{"formula": "AlPdMg₂", "sg": "P4/mmm", "case": "under uniaxial strain of -1.2% in the [100] direction", "xc": "HSE06", "average DOS within approximately ±0.2 eV of the Fermi level [states/eV per atom]": 0.283, "Fermi velocity averaged over the Fermi surface [10⁵ m/s]": 11.11}
{"formula": "CdFe₁₃Pr₆", "sg": "I4/mcm", "xc": "r2SCAN", "ΔH_f [eV per atom]": 0.0}
{"formula": "Co₈Ge₂B₃", "sg": "Pmmn", "xc": "r2SCAN", "ΔH_f [eV per atom]": -0.1}
{"formula": "Ba₃BO₃As", "sg": "P6₃/mmc", "case": "(101̄3) facet, top layer a half-occupied layer of As, then BaO₃", "xc": "r2SCAN", "calculated electronic band gap of the surface [eV]": 0.41}
{"formula": "R-3m SnSb2Te4(0001) on Fm-3m GeTe(111)", "xc": "r2SCAN+rVV10", "work of separation W_sep [J/m²]": 0.49, "minimum interfacial distance [Å]": 3.14, "dipole-induced potential shift at the interface [eV]": -0.13}
{"formula": "Al₄Ga₂PNAs₄", "sg": "Cm", "case": "[001]–[010] shear strain: +1.5%", "xc": "PBEsol", "remark": "without LO-TO splitting", "highest optical phonon frequency at Γ [cm⁻¹]": 607}
{"formula": "SrMgRh", "sg": "P-62m", "xc": "r2SCAN", "R at λ = 450 nm [%]": 54, "R at λ = 550 nm [%]": 52, "R at λ = 633 nm [%]": 56, "R at λ = 650 nm [%]": 57}
{"formula": "a-(HfO2)0.726(Ta2O5)0.274", "xc": "r2SCAN+rVV10", "remark": "a learned potential made the glass", "volumetric mass density [g/cm³]": 8.44}
{"formula": "SnSrSb₂", "sg": "I4/mcm", "xc": "r2SCAN+rVV10", "PDOS(E_F) of strontium 4d orbitals per eV per atom of Sr": 0.060, "PDOS(E_F) of tin 5s orbitals per eV per atom of Sn": 0.047, "PDOS(E_F) of tin 5p orbitals per eV per atom of Sn": 0.039, "PDOS(E_F) of antimony 5s orbitals per eV per atom of Sb": 0.008, "PDOS(E_F) of antimony 5p orbitals per eV per atom of Sb": 0.20}
{"formula": "Na₂O", "sg": "Fd3̄m", "case": "+2% (111) biaxial strain", "xc": "r2SCAN0", "calculated E_gap [eV]": 3.1}
{"formula": "AgPd₉Ni₂", "sg": "P4/mmm", "xc": "r2SCAN", "ΔH_f [eV per atom]": 0.0}
{"formula": "C₅H₄N₂O₃S₂", "sg": "P1̄", "xc": "r2SCAN+D3(BJ)", "remark": "doubtful: the cell isn't fully relaxed", "CBM effective mass [m₀]": 2.31}
{"formula": "Np₂LiKBr₈", "sg": "P1̄", "xc": "r2SCAN+rVV10 shifted to the HSE06 gap", "n_∞": 1.81, "electronic contribution to the dielectric constant": 3.28, "refractive index at 589 nm": 1.86, "long-wavelength refractive-index anisotropy": 0.108, "birefringence at 589 nm": 0.137, "Abbe value": 23}
{"formula": "HfSn3", "sg": "C222", "xc": "r2SCAN", "cell volume per atom [Å³/atom]": 24}
{"formula": "Al₂NP", "sg": "Pmc2₁", "case": "uniaxial [010] strain of -4.5%, laterally clamped", "xc": "r2SCAN", "energy difference ΔE with respect to the unstrained lattice [meV/atom]": 22.60, "uniaxial normal stress (compression negative) [GPa]": -10.93}
{"formula": "Cd₂SrK₂S₄", "sg": "C2/m", "xc": "r2SCAN+rVV10", "⟨q_Bader⟩(K) [e]": 0.83, "⟨q_Bader⟩(Sr) [e]": 1.50, "⟨q_Bader⟩(Cd) [e]": 0.80, "⟨q_Bader⟩(S) [e]": -1.19}